First-principles data

Task: estimate the r2SCAN meta-GGA result for the Lu-Pa-Pt compound LuPaPt2 in Fm-3m.
Answer: conventional cell volume (16 atoms) 335.5 Å³ and volume per atom 20.97 Å³

Task: estimate the r2SCAN meta-GGA result for MgPoO3 in Pnma.
Answer: conventional cell volume 241.2 Å³ and number of atoms in the cell 20

Task: estimate the r2SCAN+rVV10 result for YInSe3 (yttrium indium selenide) in R3m.
Answer: conventional cell volume (hexagonal axes) 429.1 Å³ and number of formula units Z 3

Task: estimate the PET-OMAD-S (machine-learned potential) result for In2Ga2S3Se3 in C2.
Answer: conventional cell volume 433.0 Å³ and number of atoms in the cell 20

Q: What does DFT (PBEsol) give for Y6ScInN8 (yttrium scandium indium nitride) in R-3m?
A: The conventional cell volume (hexagonal axes) is 656.2 Å³, the number of formula units Z is 3 and the volume per atom is 13.67 Å³.

Task: estimate the r2SCAN+rVV10 result for CsPd3Te2 (cesium palladium telluride) in P-3m1.
Answer: conventional cell volume 153.4 Å³ and number of formula units Z 1

Task: estimate the HISS result for B6P2AsSb3 in P3m1.
Answer: conventional cell volume 177.9 Å³ and number of formula units Z 1

Task: estimate the AM05 result for MgNi2AuN in P4/mmm.
Answer: conventional cell volume (Z = 1) 59.16 Å³

Q: What does vdW-DF-cx give for SrPb2Cl6 in P31m?
A: The conventional cell volume is 226.3 Å³ and the number of atoms in the cell is 9.

Task: estimate the r2SCAN meta-GGA result for the Nb-Sn compound NbSn in P213.
Answer: conventional cell volume 161.5 Å³, number of atoms in the cell 8 and volume per atom 20.18 Å³

Q: What does PET-OMAD-S+D3(BJ) (machine-learned potential) give for Au2SnS2Te in Cmc21 (remark: doubtful: it relaxed to a cell whose proportions differ from the given one's by over 8%)?
A: The conventional cell volume is 574.1 Å³ and the number of atoms in the cell is 24.

Task: estimate the MS0 result for the Ti-Co-Al compound TiCoAl2 in Cmmm.
Answer: conventional cell volume 109.2 Å³ and number of formula units Z 2